According to r2SCAN, SnSiS4 (I-4) has a directional harmonic mean hole mass ⟨1/m_h*⟩⁻¹ of 0.903 m0, a shear modulus (VRH average) of 13.89 GPa, a VRH-averaged elastic modulus E of 34.35 GPa, an elastic stiffness coefficient c11 of 39.91 GPa and an elastic stiffness coefficient c12 of 0.73 GPa. At the r2SCAN+D3(BJ) level, C10H12As2 (P-1) (remark: doubtful: two programs disagree under rVV10) shows a directional harmonic mean hole mass ⟨1/m_h*⟩⁻¹ of 4.046 m0. According to r2SCAN, Al3Ga5Sb4As4 (Amm2) has a directional harmonic mean hole mass ⟨1/m_h*⟩⁻¹ of 0.134 m0, a highest Gamma-point phonon wavenumber of the calculated cell of 347.9 cm^-1 and a mixing energy relative to Ga5Al3Sb8 and Ga5Al3As8 in the Amm2 structure of 37.14 meV per atom. At the PBEsol level, BeLi2SiTe4 (P1) shows a directional harmonic mean hole mass ⟨1/m_h*⟩⁻¹ of 0.602 m0.